Within DFT (r2SCAN), Pd5Pt6Al intermetallic (Immm, orthorhombic) is found to have an absorption cross section per particle volume (C_abs/V) for a small sphere immersed in water, 400 to 700 nm of 14 μm²/μm³ and an absorption cross section per particle volume (C_abs/V) for a small sphere immersed in water, 700 to 1350 nm of 2.6 μm²/μm³.